{"compound": "cubic MoTi", "space_group": "Fd-3m", "method": "r2SCAN+SOC", "conventional cell volume (Z = 8) [Å³]": 254.1}
{"compound": "trigonal ZnHgCd4Te6", "space_group": "P3m1", "method": "r2SCAN", "conventional cell volume (12 atoms) [Å³]": 410.3}
{"compound": "trigonal Al2Co2Si", "space_group": "P-3m1", "method": "r2SCAN", "conventional cell volume (5 atoms) [Å³]": 63.15}
{"compound": "monoclinic TiZn2ON2", "space_group": "P2_1", "method": "r2SCAN", "conventional cell volume [Å³]": 143.5, "number of formula units Z": 2}
{"compound": "cubic Au7Fe", "space_group": "Fm-3m", "method": "EAM (force field)", "remark": "not the ground state", "conventional cell volume [Å³]": 518.7, "number of atoms in the cell": 32}
{"compound": "tetragonal TiYC", "space_group": "P4/nmm", "method": "TM", "conventional cell volume [Å³]": 104.6, "number of formula units Z": 2}
{"compound": "cubic NbHf3C4", "space_group": "Pm-3m", "method": "HSE03", "conventional cell volume (Z = 1) [Å³]": 96.73, "volume per atom [Å³]": 12.09}
{"compound": "orthorhombic ZrSc3CaSi5", "space_group": "Ama2", "method": "PBE", "conventional cell volume (Z = 4) [Å³]": 760.0}
{"compound": "orthorhombic Pt2PdZnO6", "space_group": "Cmmm", "method": "r2SCAN", "conventional cell volume [Å³]": 222.8, "number of atoms in the cell": 20}
{"compound": "HfSi", "space_group": "Cmmm", "method": "PBE", "conventional cell volume [Å³]": 70.71, "number of formula units Z": 2, "volume per atom [Å³]": 17.68}
{"compound": "tetragonal Zn4CdSe5", "space_group": "I-4m2", "method": "CHGNet 0.3.0 (machine-learned potential)", "conventional cell volume [Å³]": 496.1, "number of atoms in the cell": 20}
{"compound": "tetragonal NiOsSc2", "space_group": "P4/mmm", "method": "LDA", "conventional cell volume [Å³]": 61.07, "number of atoms in the cell": 4, "volume per atom [Å³]": 15.27}
{"compound": "rhombohedral BiSb3Se6", "space_group": "R3m", "method": "r2SCAN", "conventional cell volume (hexagonal axes, Z = 3) [Å³]": 866.1}
{"compound": "monoclinic CrSnO5", "space_group": "Pm", "method": "PBEsol", "conventional cell volume (Z = 1) [Å³]": 84.76}
{"compound": "hexagonal AuSiP", "space_group": "P6_3mc", "method": "r2SCAN", "conventional cell volume (Z = 2) [Å³]": 122.0}
{"compound": "hexagonal Sn2NiZr6", "space_group": "P-62m", "method": "SevenNet-l3i5 (machine-learned potential)", "conventional cell volume (Z = 1) [Å³]": 195.6}
{"compound": "Pb5SnSe4S2", "space_group": "P2/m", "method": "PBEsol", "conventional cell volume [Å³]": 324.7, "number of atoms in the cell": 12}
{"compound": "Ho2PtZn", "space_group": "Fm-3m", "method": "r2SCAN", "conventional cell volume (Z = 4) [Å³]": 337.6}
{"compound": "monoclinic BiAgPd3", "space_group": "P2_1/m", "method": "r2SCAN", "conventional cell volume (Z = 2) [Å³]": 173.2}
{"compound": "hexagonal NbP (niobium monophosphide)", "space_group": "P-6m2", "method": "SCAN", "conventional cell volume [Å³]": 31.71, "number of formula units Z": 1}
{"compound": "orthorhombic SrNaP", "space_group": "Pnma", "method": "r2SCAN", "conventional cell volume [Å³]": 305.5, "number of formula units Z": 4}
{"compound": "monoclinic W2SnPbO8", "space_group": "C2", "method": "r2SCAN+rVV10", "conventional cell volume (Z = 2) [Å³]": 352.1}
{"compound": "Au17GaAl18S36", "space_group": "P-6m2", "method": "B3LYP", "conventional cell volume (72 atoms) [Å³]": 1473}
{"compound": "tetragonal Al4Cr2Sc", "space_group": "I4/mmm", "method": "r2SCAN", "conventional cell volume [Å³]": 224.7, "number of atoms in the cell": 14}